{"formula": "Li₂NiBr₄", "sg": "Cmmm", "xc": "r2SCAN+U shifted to the HSE06 gap", "refractive index at 589 nm (along a)": 1.92, "refractive index at 589 nm (along b)": 1.95, "refractive index at 589 nm (along c)": 1.97}
{"formula": "SrV₄O₁₀", "sg": "P-1", "xc": "r2SCAN+U shifted to the HSE06 gap", "refractive index at 589 nm (at 6° from c)": 2.26, "refractive index at 589 nm (at 6° from b)": 2.27, "refractive index at 589 nm (perpendicular to the bc plane)": 2.72}
{"formula": "NaBiMgS₃", "sg": "P2₁/m", "xc": "r2SCAN shifted to the HSE06 gap", "refractive index at 589 nm (at 18° from a)": 2.91, "refractive index at 589 nm (along b)": 3.06, "refractive index at 589 nm (at 19° from c)": 3.17}
{"formula": "AcZn₂PN₄", "sg": "I-42m", "xc": "r2SCAN shifted to the HSE06 gap", "refractive index at 589 nm (across c)": 2.47, "refractive index at 589 nm (along c)": 2.37}
{"formula": "Ca₃InP₃", "sg": "Pnma", "xc": "r2SCAN shifted to the HSE06 gap", "refractive index at 589 nm (along a)": 3.31, "refractive index at 589 nm (along b)": 3.29, "refractive index at 589 nm (along c)": 3.43}
{"formula": "Y₄MnSe₇", "sg": "Cm", "xc": "r2SCAN+rVV10 shifted to the HSE06 gap", "refractive index at 589 nm (nearly perpendicular to the ab plane)": 2.90, "refractive index at 589 nm (at 9° from a)": 3.00, "refractive index at 589 nm (at 6° from b)": 3.03}
{"formula": "Cs₂Ce₂NpS₆", "sg": "C2/m", "xc": "r2SCAN+rVV10 shifted to the HSE06 gap", "refractive index at 589 nm (perpendicular to the ab plane)": 1.97, "refractive index at 589 nm (along b)": 2.43, "refractive index at 589 nm (along a)": 2.43}
{"formula": "carbon", "sg": "Immm", "xc": "r2SCAN+rVV10 shifted to the HSE06 gap", "refractive index at 589 nm (along a)": 2.94, "refractive index at 589 nm (along b)": 3.47, "refractive index at 589 nm (along c)": 2.69, "experiment": "C (graphite, P63/mmc): refractive index 2.515 (at 413 nm, in the basal plane), refractive index 1.81 (at 546 nm, along c)"}
{"formula": "Cs₂H₂F", "sg": "C2/m", "xc": "r2SCAN+rVV10 shifted to the HSE06 gap", "refractive index at 589 nm (at 20° from a)": 1.63, "refractive index at 589 nm (along b)": 1.64, "refractive index at 589 nm (at 17° from c)": 1.66}
{"formula": "Ba(O₂)₃", "sg": "C2/c", "xc": "r2SCAN shifted to the HSE06 gap", "refractive index at 589 nm (at 27° from a)": 1.38, "refractive index at 589 nm (along b)": 0.82, "refractive index at 589 nm (at 29° from c)": 1.52}
{"formula": "Rb3UNp3Se8", "sg": "R-3m", "xc": "r2SCAN+rVV10 shifted to the HSE06 gap", "refractive index at 589 nm (across c)": 2.82, "refractive index at 589 nm (along c)": 2.17}
{"formula": "SrCa₂Cl₆", "sg": "P-31m", "xc": "r2SCAN+rVV10 shifted to the HSE06 gap", "refractive index at 589 nm (across c)": 1.68, "refractive index at 589 nm (along c)": 1.66}
{"formula": "K₃SmEr₂O₆", "sg": "C2/m", "xc": "r2SCAN shifted to the HSE06 gap", "refractive index at 589 nm (perpendicular to the ab plane)": 1.78, "refractive index at 589 nm (along a)": 1.86, "refractive index at 589 nm (along b)": 1.86}
{"formula": "BaAg₂Te₂", "sg": "Pnma", "xc": "r2SCAN+rVV10 shifted to the HSE06 gap", "refractive index at 589 nm (along a)": 3.54, "refractive index at 589 nm (along b)": 3.22, "refractive index at 589 nm (along c)": 3.83}
{"formula": "C₂H₅N₃S₂", "sg": "P2₁", "xc": "r2SCAN+rVV10 shifted to the HSE06 gap", "refractive index at 589 nm (at 34° from a)": 1.74, "refractive index at 589 nm (at 35° from c)": 2.11, "refractive index at 589 nm (along b)": 2.29}
{"formula": "CAs2O5", "sg": "P1", "xc": "r2SCAN+rVV10 shifted to the HSE06 gap", "refractive index at 589 nm (at 38° from a)": 1.76, "refractive index at 589 nm (at 20° from b)": 1.86, "refractive index at 589 nm (at 54° from c)": 1.93}
{"formula": "RaIn₂F₈", "sg": "C2/m", "xc": "r2SCAN shifted to the HSE06 gap", "refractive index at 589 nm (at 36° from c)": 1.59, "refractive index at 589 nm (at 28° from a)": 1.60, "refractive index at 589 nm (along b)": 1.61}
{"formula": "CaHoCuS₃", "sg": "Cmcm", "xc": "r2SCAN shifted to the HSE06 gap", "refractive index at 589 nm (along a)": 2.65, "refractive index at 589 nm (along b)": 2.58, "refractive index at 589 nm (along c)": 2.63}
{"formula": "CsBe2UCl8", "sg": "R-3", "xc": "r2SCAN+U shifted to the HSE06 gap", "refractive index at 589 nm (across c)": 1.75, "refractive index at 589 nm (along c)": 1.76}
{"formula": "PbSeBr₆", "sg": "R-3", "xc": "r2SCAN+rVV10 shifted to the HSE06 gap", "refractive index at 589 nm (across c)": 3.45, "refractive index at 589 nm (along c)": 3.33}
{"formula": "Sr4NiRe2O12", "sg": "R-3m", "xc": "r2SCAN+U shifted to the HSE06 gap", "refractive index at 589 nm (across c)": 2.44, "refractive index at 589 nm (along c)": 2.42}
{"formula": "C9H7ClN2", "sg": "P-1", "xc": "r2SCAN+rVV10 shifted to the HSE06 gap", "refractive index at 589 nm (nearly perpendicular to the ac plane)": 1.56, "refractive index at 589 nm (at 15° from a)": 1.95, "refractive index at 589 nm (at 32° from c)": 2.36}
{"formula": "CsCeSnSe₃", "sg": "P2₁/m", "xc": "r2SCAN+rVV10 shifted to the HSE06 gap", "refractive index at 589 nm (at 9° from c)": 2.32, "refractive index at 589 nm (nearly perpendicular to the bc plane)": 2.56, "refractive index at 589 nm (along b)": 2.85}
{"formula": "Bi₂Ge₃Te₆", "sg": "R-3m", "xc": "r2SCAN+rVV10 shifted to the HSE06 gap", "refractive index at 589 nm (across c)": 5.47, "refractive index at 589 nm (along c)": 5.83}
{"formula": "SrN₂I₂", "sg": "C2/m", "xc": "r2SCAN+rVV10 shifted to the HSE06 gap", "refractive index at 589 nm (at 5° from c)": 1.72, "refractive index at 589 nm (along b)": 1.75, "refractive index at 589 nm (nearly perpendicular to the bc plane)": 1.80}
{"formula": "CsTlFe₂Br₈", "sg": "P-1", "xc": "r2SCAN+U+rVV10 shifted to the HSE06 gap", "refractive index at 589 nm (at 42° from a)": 1.96, "refractive index at 589 nm (at 48° from b)": 2.00, "refractive index at 589 nm (at 31° from c)": 2.04}
{"formula": "Cd₄ZnO₅", "sg": "I4", "xc": "r2SCAN shifted to the HSE06 gap", "refractive index at 589 nm (across c)": 2.41, "refractive index at 589 nm (along c)": 2.42}
{"formula": "Ti₂(PO₄)₂(SO₄)", "sg": "Cc", "xc": "r2SCAN shifted to the HSE06 gap", "refractive index at 589 nm (at 60° from a)": 1.84, "refractive index at 589 nm (along b)": 1.87, "refractive index at 589 nm (at 25° from c)": 1.87}
{"formula": "SrBi₂B₄O₁₀", "sg": "P-1", "xc": "r2SCAN shifted to the HSE06 gap", "refractive index at 589 nm (at 8° from b)": 1.89, "refractive index at 589 nm (at 47° from a)": 1.94, "refractive index at 589 nm (at 26° from c)": 1.96}
{"formula": "Rb₂Ca₂UO₆", "sg": "C2/m", "xc": "r2SCAN shifted to the HSE06 gap", "refractive index at 589 nm (perpendicular to the ab plane)": 1.75, "refractive index at 589 nm (along a)": 1.82, "refractive index at 589 nm (along b)": 1.83}
{"formula": "Pb₂VO₂(SeO₃)₂Cl", "sg": "P2₁", "xc": "r2SCAN shifted to the HSE06 gap", "refractive index at 589 nm (at 25° from a)": 2.13, "refractive index at 589 nm (along b)": 2.28, "refractive index at 589 nm (at 47° from c)": 2.29}
{"formula": "C₃H₇Br₂NO₂Pb", "sg": "P2₁/c", "xc": "r2SCAN+rVV10 shifted to the HSE06 gap", "refractive index at 589 nm (perpendicular to the ab plane)": 1.93, "refractive index at 589 nm (along b)": 1.96, "refractive index at 589 nm (along a)": 2.15}